Simulation summary

* hexagonal Sc6MnIn2 (space group P-62m, no. 189): r2SCAN meta-GGA first-neighbor distance r(Sc–Mn) 2.75 Å, first-neighbor distance r(Sc–In) 3.10 Å
* monoclinic Na3InAs2 (space group P21/c, no. 14): r2SCAN meta-GGA first-neighbor distance r(In–As) 2.68 Å, first-neighbor distance r(Na–As) 2.87 Å